Computed values

formula & space group & system & method & work function φ [eV] \\
\hline
PdRh5(110) surface & P4/mmm & t_film = 7.6 Å & DFT-HSE06 & 5.2 \\
PtMgCe(0001) surface & P-62m & Ce3Pt-terminated, with Mg3Pt2 beneath & DFT-r2SCAN & 2.9 \\
HfRuFeGa & F-43m & (110) surface, 4.3 Å film & DFT-r2SCAN & 3.9 \\
TiTe4(001) surface & P4/mcc & terminated by a half-occupied layer of Te, with Ti beneath & r²SCAN+rVV10 & 5.4 \\
BiPd3Te2 & P63/mmc & (10-10) surface & r²SCAN+rVV10 & 4.8 \\
Y6Bi2SbTe3 & C2/m & (11-2) surface, ending in Y6Bi2SbTe3 over Y6Bi2SbTe3 & r²SCAN+rVV10 & 3.2 \\
Au5Sc6(121) surface & Immm & - & DFT-r2SCAN & 3.4 \\
Zn3AuSr(101) surface & I4mm & Zn-terminated, with Zn and Au beneath & DFT-r2SCAN & 4.0 \\
RuEuSi2(001) surface & P21/m & - & DFT-r2SCAN & 4.0 \\
CoMnGe4(102) surface & I4/m & - & DFT-r2SCAN & 4.4 \\
InZnCaSr(110) surface & F-43m & InZnCaSr-terminated, with InZnCaSr beneath & DFT-r2SCAN & 3.1 \\
Al8Fe4Nd(101) surface & I4/mmm & Al-terminated, with Al and Fe2Al2 beneath & DFT-r2SCAN & 4.3 \\
Mg6Pd & Cmcm & (001) surface, ending in half a plane of Mg over Mg & DFT-r2SCAN & 3.3 \\
ThCr2Si2-type Ir2HoSi2(001) surface & - & Ho-terminated, with Si beneath & DFT-r2SCAN & 2.8 \\
Co3TbB2(11-20) surface & P6/mmm & terminated by a half-occupied layer of Co, with TbCoB2 beneath & DFT-r2SCAN & 4.1 \\
Co2BaGe2(101) surface & I4/mmm & terminated by a half-occupied layer of Ba, with Co beneath & DFT-r2SCAN & 2.6 \\